Calculated properties

According to DFT-r2SCAN, La2MgHfO6 [R-3] has a volume of 13 Å³ per atom.